DFT results

Calculations on AuRh2Te4 (C2/m) with DFT (r2SCAN) yield an unscreened Drude plasma frequency ħω_p of 3.06 eV, a minimum unscreened ħω_p over polarizations of 2.16 eV, a ħω of the lowest plasmon of 17.56 eV, a percentage of solar radiation absorbed by an opaque slab of 46 %, a visible light transmittance of a 10 nm film of 22 % and a spectral width of the indefinite-permittivity range of 0.00 eV.

Calculations on a missing oxygen atom in magnesium telluromolybdate (MgMoTeO6) (P21212) (Wyckoff 4c, x = 0.15, y = 0.28, z = 0.57) with DD-RSH-CAM yield a (+1/+2) double donor level above the valence band of 2.86 eV, a (+1/+2) double donor level below the conduction band of 2.38 eV, a (-2/+1) transition level above the valence band of 4.26 eV and a (-2/+1) transition level below the conduction band of 0.99 eV.

Calculations on In on Se's site in In2Se3 (Cc) (site 4a at 0.12 0.42 0.35) with r2SCAN+rVV10 with HSE06 band edges (remark: further charges may be stable) yield an E_ZPL (electron capture, initial charge +2) of 1.29 eV, a relaxation energy for electron capture in charge state +2 of 0.43 eV, a ⟨ħω⟩ (e⁻ capture, initial q = +2) of 17 meV, a classical electron capture barrier ΔEb (initial charge +2) of 0.42 eV, a PL peak position for radiative electron capture by the +2 charge state of 0.86 eV and a spectral width of the emission at T = 300 K (e⁻ capture, initial q = +2) of 0.36 eV.

Calculations on Ba3CoScO6 (R-3c) with r2SCAN+U yield a formation energy relative to the convex hull of 0.0 meV per atom and a density of 6.21 g/cc.

Calculations on Ba2AgAl3 (Cm) with DFT (r2SCAN) yield an unscreened Drude plasma frequency ħω_p of 3.08 eV, a minimum unscreened ħω_p over polarizations of 1.86 eV, a ħω of the lowest plasmon of 9.98 eV, a percentage of solar radiation absorbed by an opaque slab of 48 %, a visible light transmittance of a 10 nm film of 31 % and a spectral width of the indefinite-permittivity range of 0.00 eV.

With DFT (PBEsol), we obtain for Co5Ir7 (Cmmm) an average DOS within approximately ±0.4 eV of the Fermi level of 1.282 states/eV per atom, a spin polarisation of the electronic states near the Fermi level of -5.33 %, a Hill-averaged shear modulus GH of 185.2 GPa, an isotropic Young's modulus in the Voigt–Reuss–Hill (VRH) scheme of 462.5 GPa, a highest Gamma-point phonon wavenumber of the calculated cell of 249.6 1/cm and a max. atomic spin moment ms of 1.290 μ_B.

Calculations on ScFe4P2 (P42/mnm) with DFT (r2SCAN) yield an ε′(633 nm) of -1.8 and an imaginary part of the relative permittivity at 633 nm of 16.

Calculations on B-niobia (C2/c) with G0W0@r2SCAN yield a calculated electronic energy gap Eg in the G0W0 approximation of 4.08 eV. As measured, Nb2O5 (phase not stated) has a band gap of 3.4 eV (n-type).

Calculations on FeSb2F12 (P-1) with r2SCAN+U+rVV10 yield a site-averaged Fe spin moment (incl. induced contributions) of 4 μ_B.

With r2SCAN+U, we obtain for Cs4Cu6O5 (P-62c) a magnetization M of 0.00 Bohr magnetons per atom.

Calculations on BaPd6Ga12 (R-3m) with DFT (r2SCAN) yield a modulus of the palladium nuclear quadrupole coupling e²Qq/h of 15.4 MHz and a highest nuclear quadrupole resonance frequency of palladium of 4.60 MHz.

With DFT (r2SCAN), we obtain for Ni2Pd6Cu3 (P-1) a N(EF) of 0.58 per eV per atom.